DFT results

crystal; symmetry; case; method; remark; calculated E_gap [eV]; experiment
Ni9Ge2Si; P4/mmm, #123; -; HSE06; -; 0.00; -
BGGS; P1, #1; -; HSE06; -; 3.90; BaGa2GeS6 (trigonal, R3): band gap 3.26 eV
CaB2Te4; Cccm, #66; -; rev-vdW-DF2; doubtful: the gap is so narrow that the bands may be crossed or inverted; 0.11; -
NbMoSeTe3; P3m1, #156; +3% biaxial strain in the (0001) plane, other dimensions held; HSE06; -; 0.00; -